Simulation summary

We ran r²SCAN on ordered GaP0.5As0.5 in P4/mmm (in the In2PAs lattice) and found that its mean distance to the closest neighbouring atom is 2.796 Å and its average distance from the Ga site to its 6 nearest neighbors is 2.797 Å. When ZnPbMgSe3 in P3m1 is calculated with r²SCAN, the formation energy is -0.84 eV/atom.